Simulation summary

Compound & Space group & Functional & Result \\
\hline
GaPO₄ & I4̄ & SevenNet-l3i5 (machine-learned potential) & cell volume (12 atoms) 187.4 Å³ \\
ZrLuN₂ & R3̄m & MS0 & cell volume (hexagonal axes, 12 atoms) 150.5 Å³; volume per atom 12.55 Å³ \\
Hf₅Sc₅Si₆ & Amm2 & DFT-r2SCAN & cell volume (Z = 2) 608.6 Å³ \\
Al₂Ca₅As₆ & Pbam & r2SCAN+rVV10 & cell volume (26 atoms) 613.3 Å³; volume per atom 23.59 Å³ \\
Ge4SSe2Te & R3m & r2SCAN+rVV10+SOC & cell volume (hexagonal axes) 559.7 Å³; number of atoms in the cell 24 \\
Ge₂Si & I4̄m2 & DFT (LDA) & cell volume 259.0 Å³; number of formula units Z 4 \\
SnMg₄SiO₈ & F4̄3m & DFT-PBE & cell volume 610.8 Å³; number of atoms in the cell 56 \\
RuU₂C₂ & I4/mmm & DFT-r2SCAN & cell volume 149.0 Å³; number of formula units Z 2 \\